Computed values

With DFT-r2SCAN, we obtain for CaCu2Al3 (P6/mmm) a conventional cell volume of 101.6 Å³ and a number of formula units Z of 1. Calculations on zinc-blende GaP (F-43m) with DFT-PBEsol yield a conventional cell volume of 164.9 Å³ and a number of formula units Z of 4. Calculations on rock-salt SrS (Fm-3m) with DFT-PBEsol yield a conventional cell volume of 213.5 Å³ and a number of formula units Z of 4. With revPBE+D3, we obtain for AgAsS<sub>2</sub> (R-3m) a conventional cell volume (hexagonal axes, 12 atoms) of 226.7 Å³. Calculations on Ba<sub>2</sub>InSbSe<sub>5</sub> (Cmc2<sub>1</sub>) with rev-vdW-DF2 yield a conventional cell volume of 1080 Å³, a number of formula units Z of 4 and a volume per atom of 29.99 Å³. Calculations on the Zr-Mo compound Zr<sub>3</sub>Mo (Imma) with r²SCAN+D3(BJ)-ATM+SOC yield a conventional cell volume (16 atoms) of 330.0 Å³. With DFT-HSE06, we obtain for the Y-Zn-Al compound Y<sub>2</sub>ZnAl (P4/mmm) a conventional cell volume (Z = 1) of 92.83 Å³. With r²SCAN+rVV10, we obtain for CsCaI2Br (P4/mmm) a conventional cell volume (5 atoms) of 212.0 Å³. With DFT-PBEsol, we obtain for the Ti-V-Pt compound TiV<sub>4</sub>Pt<sub>5</sub> (P4/mmm) a conventional cell volume of 139.9 Å³ and a number of formula units Z of 1. With r²SCAN+rVV10, we obtain for the bismuth zirconium tin sulfide Bi<sub>2</sub>ZrSnS<sub>6</sub> (R-3m) a conventional cell volume (hexagonal axes, Z = 3) of 708.9 Å³ and a volume per atom of 23.63 Å³. Calculations on the lead mercury tin sulfide PbHgSnS<sub>3</sub> (P3m1) with vdW-DF2 yield a conventional cell volume of 162.6 Å³ and a number of formula units Z of 1. Calculations on Cl<sub>2</sub>F<sub>6</sub>I<sub>3</sub>Sb (P-1) with SevenNet-0+D3(BJ) (machine-learned potential) yield a conventional cell volume (Z = 1) of 299.0 Å³ and a volume per atom of 24.91 Å³. With SOGGA, we obtain for the Ba-Hg compound Ba<sub>5</sub>Hg (C2/m) a conventional cell volume (12 atoms) of 589.1 Å³. Calculations on the scandium vanadium oxide Sc<sub>2</sub>VO<sub>5</sub> (P2<sub>1</sub>/m) with r²SCAN+U yield a conventional cell volume of 198.7 Å³ and a number of atoms in the cell of 16. Calculations on O<sub>2</sub>Sc<sub>2</sub>Se (P-3m1) with DFT-PBEsol yield a conventional cell volume (Z = 1) of 70.01 Å³. With DFT-r2SCAN, we obtain for Ho4HfIr5 (P4/mmm) a conventional cell volume of 190.3 Å³ and a number of formula units Z of 1. Calculations on Hg<sub>2</sub>Pb<sub>6</sub>SSe<sub>6</sub>Te (I4mm) with SevenNet-0 (machine-learned potential) yield a conventional cell volume of 936.6 Å³, a number of formula units Z of 2 and a volume per atom of 29.27 Å³. With DFT-r2SCAN, we obtain for Al3Se2S2 (C2/m) a conventional cell volume of 266.6 Å³, a number of formula units Z of 2 and a volume per atom of 19.04 Å³. Calculations on the indium nickel oxide InNiO<sub>3</sub> (R3c) with DFT-r2SCAN yield a conventional cell volume (hexagonal axes) of 315.6 Å³ and a number of atoms in the cell of 30. With DFT-r2SCAN, we obtain for the scandium gallium germanide Sc<sub>2</sub>GaGe (Amm2) a conventional cell volume of 155.5 Å³ and a number of atoms in the cell of 8. With PBE+U, we obtain for the europium manganese zinc antimonide Eu<sub>2</sub>Mn<sub>2</sub>Zn<sub>3</sub>Sb (Cmcm) a conventional cell volume (Z = 4) of 712.3 Å³. Calculations on the lithium palladium oxide Li<sub>2</sub>PdO<sub>2</sub> (Immm) with DFT-PBEsol yield a conventional cell volume (Z = 2) of 102.4 Å³. Calculations on the iron nickel chloride FeNiCl<sub>4</sub> (Cmmm) with DFT-r2SCAN yield a conventional cell volume (Z = 2) of 237.5 Å³. Calculations on ordered Zn<sub>0.25</sub>Cd<sub>0.75</sub>P<sub>2</sub> (C222) with PET-OMAD-S (machine-learned potential) yield a conventional cell volume (24 atoms) of 498.9 Å³ and a volume per atom of 20.79 Å³. Calculations on BaIPPb (Pmm2) with TPSS yield a conventional cell volume of 196.4 Å³ and a number of formula units Z of 1. With PET-MAD-S 1.6 (machine-learned potential), we obtain for GeSi<sub>3</sub> (C2/m) a conventional cell volume of 332.4 Å³ and a number of formula units Z of 4. With r²SCAN+rVV10, we obtain for the cadmium palladium chloride Cd<sub>2</sub>PdCl<sub>8</sub> (C2/m) a conventional cell volume of 556.8 Å³, a number of atoms in the cell of 22 and a volume per atom of 25.31 Å³. With r²SCAN+rVV10, we obtain for the strontium lithium sulfide SrLi<sub>2</sub>S<sub>2</sub> (P-3m1) a conventional cell volume (Z = 1) of 100.8 Å³. Calculations on the Mo-Pt compound MoPt (Pmma) with PET-MAD-S 1.6 (machine-learned potential) yield a conventional cell volume (Z = 2) of 60.44 Å³. Calculations on In3VNi2Se6 (P-62m) with DFT-r2SCAN yield a conventional cell volume (12 atoms) of 264.6 Å³. Calculations on I<sub>2</sub>SSc<sub>2</sub> (R-3m) with r²SCAN+rVV10 yield a conventional cell volume (hexagonal axes) of 391.6 Å³, a number of atoms in the cell of 15 and a volume per atom of 26.11 Å³. With DFT-PBE, we obtain for ZrV2H4 (I41/a) a conventional cell volume of 234.6 Å³ and a number of formula units Z of 4.